Ti4MoAu3 (No. 123)
functional: DFT (r2SCAN)
V/N: 16.8 Å^3/atom

Nb2MoAl (No. 123)
functional: DFT (r2SCAN)
V/N: 16.8 Å^3/atom